Computed values

We ran LDA on dizirconium silicide (Zr₂Si) (space group No. 140) and found that its density of states within about 0.4 eV of the Fermi level is 0.574 states/eV per atom.
When Sc₅ZrSb₆ (space group No. 12) is calculated with r2SCAN+rVV10, the formation energy is -1.07 eV/atom.
When Mg2GaSn3 (space group P4/mmm) is calculated with r²SCAN, the absorption of a small sphere in water (400 to 700 nm) is 6.7 μm²/μm³ and the absorption of a small sphere in water (700 to 1350 nm) is 1.5 μm²/μm³.
We ran r²SCAN on AuCd-type MoIr and found that its states at Fermi level with spin-orbit coupling is 0.66 per eV per atom.
When Bi₂PaMoO₈ (space group No. 65) is calculated with r2SCAN shifted to the HSE06 gap, the refractive index at 589 nm (along a) is 2.73, the refractive index at 589 nm (along b) is 2.67 and the refractive index at 589 nm (along c) is 2.50.
We ran r2SCAN+rVV10 and r2SCAN on ordered Bi₂Te₂.₅S₀.₅ (space group No. 8) and found that its largest shear thickness coupling k2 is 1.4 %, its largest clamped film e31f is 0.58 C/m² and its largest harvesting figure is 0.3 GPa.
We ran r²SCAN on La₂Au₃Ga₄Al (space group No. 115) and found that its states at the Fermi level is 0.36 per eV per atom.
When TiWAl (space group No. 107) is calculated with HSE06 (remark: doubtful: it includes the strain energy of another functional's geometry), the formation energy is -0.14 eV/atom.